First-principles data

crystal, space group, method, result
Sc2Fe, I4/mmm, r²SCAN, convex hull distance ΔE_hull 110 meV atom⁻¹; cohesive energy (E_coh) 4.21 eV atom⁻¹; DOS at EF 0.28 per eV per atom; bare Sommerfeld coefficient 2.01 mJ/(mol K²); ρ_calc 4.34 g/cm³
Hg4 S2 Se1 Te1, "I-42m, no. 121", r2SCAN+rVV10, convex hull distance ΔE_hull 45 meV atom⁻¹; cohesive energy (E_coh) 1.97 eV atom⁻¹; DOS at EF 0.006 per eV per atom; bare Sommerfeld coefficient 0.120 mJ/(mol K²); ρ_calc 7.79 g/cm³; spin-orbit-corrected formation energy per atom -0.192 eV atom⁻¹
CaRhIrGa2, P4/nmm, r²SCAN, convex hull distance ΔE_hull 0.0 meV atom⁻¹; cohesive energy (E_coh) 4.79 eV atom⁻¹; DOS at EF 0.35 per eV per atom; bare Sommerfeld coefficient 4.10 mJ/(mol K²); ρ_calc 8.70 g/cm³; spin-orbit-corrected formation energy per atom -0.708 eV atom⁻¹
Ca2IrSn8, P4/mmm, r²SCAN, convex hull distance ΔE_hull 85 meV atom⁻¹; cohesive energy (E_coh) 3.70 eV atom⁻¹; DOS at EF 0.25 per eV per atom; bare Sommerfeld coefficient 6.4 mJ/(mol K²); ρ_calc 7.33 g/cm³; spin-orbit-corrected formation energy per atom -0.296 eV atom⁻¹